r2SCAN+rVV10 predicts that C14H14Cl2HgN2O (P-1) has a hole mass (at 27° from a) of 2.7 m_e and a hole mass (at 2° from [1−11]) of 3.1 m_e.
r2SCAN predicts that YbIn2 (P63/mmc) has a bulk modulus of 50 GPa.
r2SCAN with HSE06 band edges predicts that Zn on the Ga site in stannite-type CuZn2GaS4 (under the most favorable growth conditions for the defect) has a formation energy with Fermi level at valence band top (charge 0) of 1.11 eV and a formation energy with Fermi level at valence band top (charge -1) of 1.23 eV.
r2SCAN gives MnCoC (No. 14) a volume of 9.7 Å³/atom.
r2SCAN+U predicts that NaFe2Mo3O12 (No. 2) has an elastic constant (C11) of 98.4 GPa, an elastic constant (C12) of 21.9 GPa, an elastic constant (C13) of 17.0 GPa, an elastic constant (C22) of 123 GPa, an elastic constant (C23) of 38.8 GPa and an elastic constant (C33) of 91.7 GPa.
r2SCAN predicts that Mg2PdAu (No. 123) (remark: metallic, and in good metals electrons carry most of the heat) has a bulk over shear modulus of 2.86, a longitudinal sound speed of 4.04 km/s, a transverse sound speed of 1.97 km/s, a mean sound speed of 2.22 km/s, a Debye temperature of 259 K and a minimum lattice thermal conductivity of 0.68 W/(m K).
r2SCAN+rVV10 gives OsAl2 (101)/Mg3P2 (110) a work of separation of 1.95 J/m², a shortest distance across of 2.34 Å and an interface dipole of 0.38 eV.
HSE06 gives the (100) surface of Sr2CuF6 (No. 64) (half a layer of Cu termination above 2 F, from the bulk band edges) a surface electron affinity of 3.89 eV.